Computed values

Compound	Space group	Theory	Remark	Result
CaCdSn	P6_3mc, no. 186	r2SCAN	-	volume of the unit cell 158.8 Å³; number of atoms in the cell 6
SnHg3Se2Te2	Cmm2, no. 35	WC	doubtful: it relaxed to a cell whose proportions differ from the given one's by over 8%	volume of the unit cell (Z = 2) 498.0 Å³
Co5H	I4/m, no. 87	PBE	-	volume of the unit cell (Z = 2) 112.8 Å³
PbSiP2	I-42d, no. 122	SCAN+rVV10	-	volume of the unit cell (Z = 4) 356.8 Å³
ZrWN2O2	Pc, no. 7	PET-MAD-S 1.6 (machine-learned potential)	-	volume of the unit cell 133.5 Å³; number of atoms in the cell 12
Pb2CdO2Cl2	C2/m, no. 12	rVV10	-	volume of the unit cell (Z = 2) 309.9 Å³
NbWCoCu	Pmm2, no. 25	LDA	-	volume of the unit cell (Z = 1) 52.77 Å³
W2TaN3	P-6m2, no. 187	PBE	-	volume of the unit cell (Z = 1) 62.54 Å³; volume per atom 10.42 Å³